DFT results

With MACE-MPA-0 (machine-learned potential), we obtain for orthorhombic MgCd<sub>3</sub>Se<sub>2</sub>Te<sub>2</sub> (space group Cmmm) (remark: without LO-TO splitting) a highest Γ-point phonon frequency of 179 cm-1.